| Formula | Space group | Functional | Result |
|---|---|---|---|
| Cu2Ru2AsSb | P4mm | PET-OMat-S (machine-learned potential) | volume of the unit cell (6 atoms) 98.68 Å³ |
| CsC | Immm | LDA | volume of the unit cell (Z = 4) 251.8 Å³ |
| Ge2N2O | C2/m | PBE | volume of the unit cell 212.9 Å³; number of atoms in the cell 20 |
| yttrium chloride YCl | R-3m, No. 166 | r²SCAN+rVV10 | volume of the unit cell (hexagonal axes) 331.1 Å³; number of atoms in the cell 12 |
| lead lanthanum nickel sulfide PbLaNi₂S₆ | Fm-3m, No. 225 | PET-OMat-S (machine-learned potential) | volume of the unit cell (Z = 4) 759.1 Å³; volume per atom 18.98 Å³ |
| L10 RhTi | - | vdW-DF3-opt2 | volume of the unit cell (Z = 1) 29.28 Å³ |
| sodium bismuth telluride Na₂Bi₃Te₆ | R-3m, No. 166 | r2SCAN | volume of the unit cell (hexagonal axes, 33 atoms) 1110 Å³ |
| Cu7Ge | Fm-3m | r²SCAN+SOC | volume of the unit cell (32 atoms) 379.8 Å³ |
| zirconium vanadium sulfide Zr₃VS₈ | R-3m, No. 166 | rVV10 | volume of the unit cell (hexagonal axes, 36 atoms) 805.8 Å³ |
| TiZr2TaSi4 | Pmmm | PET-OMAD-S (machine-learned potential) | volume of the unit cell (8 atoms) 129.2 Å³ |
| CaHF | F-43m, No. 216 | PBEsol | volume of the unit cell 157.3 Å³; number of formula units Z 4 |
| α-Ti | P63/mmc | AM05 | volume of the unit cell (2 atoms) 33.50 Å³; volume per atom 16.75 Å³ |
| strontium manganese technetium oxide Sr₂MnTcO₆ | P4/mmm, No. 123 | r²SCAN+U | volume of the unit cell (Z = 1) 118.2 Å³; volume per atom 11.82 Å³ |
| cubic BaTiO3 | Pm-3m | r2SCAN | volume of the unit cell 63.71 Å³; number of formula units Z 1 |
| intermetallic PdPtSn₂ | P-3m1, No. 164 | r2SCAN | volume of the unit cell 80.92 Å³; number of formula units Z 1 |
| Sn₃HfS₄Se₂Te₂ | Cm, No. 8 | rev-vdW-DF2 | volume of the unit cell 635.9 Å³; number of atoms in the cell 24; volume per atom 26.50 Å³ |
| HfMo3Zr2C2N4 | Amm2 | PET-OMat-S (machine-learned potential) | volume of the unit cell (Z = 2) 271.0 Å³ |
| neodymium magnesium silicide NdMg₂Si₂ | P4/mmm, No. 123 | r2SCAN | volume of the unit cell (Z = 1) 104.8 Å³; volume per atom 20.95 Å³ |
| CsIO₂ | Amm2, No. 38 | r²SCAN+rVV10 | volume of the unit cell 188.1 Å³; number of formula units Z 2 |
| CuAg₂AsS₄ | I-42m, No. 121 | HISS | volume of the unit cell (16 atoms) 339.1 Å³; volume per atom 21.19 Å³ |
| La₂SrO₂F₄ | I4/mmm, No. 139 | r2SCAN | volume of the unit cell (18 atoms) 267.4 Å³; volume per atom 14.86 Å³ |
| manganese nickel fluoride MnNiF₆ | R-3, No. 148 | MACE-MPA-0 (machine-learned potential) | volume of the unit cell (hexagonal axes, Z = 3) 293.5 Å³ |
| TiSbSe2Te2 | Pm | PBE+D3(BJ) | volume of the unit cell (6 atoms) 156.4 Å³ |
| LuCl3 | P63/m | r²SCAN+rVV10 | volume of the unit cell (Z = 2) 193.0 Å³ |